Computed values

crystal & space group & method & result \\
\hline
Ti2Nb2C3 & I4/mmm & vdW-DF-cx & conventional cell volume (Z = 2) 169.9 Å³; volume per atom 12.14 Å³ \\
CsTeF5 & P1 & r2SCAN meta-GGA & conventional cell volume (7 atoms) 136.9 Å³; volume per atom 19.56 Å³ \\